First-principles data

When hexagonal Al5AgY3 (P-62m, no. 189) is calculated with SCAN+rVV10, the unit cell volume (9 atoms) is 186.2 Å³. When hexagonal ZrY2B6 (P6/mmm, no. 191) is calculated with r²SCAN, the unit cell volume is 103.1 Å³, the number of formula units Z is 1 and the volume per atom is 11.46 Å³. When cubic InKFr2Cl6 (Fm-3m, no. 225) is calculated with HSE06, the cell volume V (40 atoms) is 1369 Å³. We ran vdW-DF-cx on gahnite (zinc aluminate) and found that its conventional cell volume is 533.7 Å³ and its number of formula units Z is 8.